Q: What does DFT (r2SCAN) give for LaCu4Zn (P-6m2)?
A: The unit-cell volume (6 atoms) is 96.18 Å³.

Q: What does PET-OMat-S (machine-learned potential) give for ZrTiWC (P-6m2)?
A: The unit-cell volume is 120.0 Å³ and the number of formula units Z is 2.